Simulation summary

| Crystal | Symmetry | Method | Remark | Direction-averaged hole mass from HSE06 [m₀] |
|---|---|---|---|---|
| InPrBa2Se5 | Cmc21 | HSE06 with spin-orbit coupling where it matters, averaged at 300 K | without spin-orbit coupling | 0.88 |